Al3Zn3Hf2 (Pmmm) by r²SCAN => distance from Al to its farthest first-shell neighbor 2.850 Å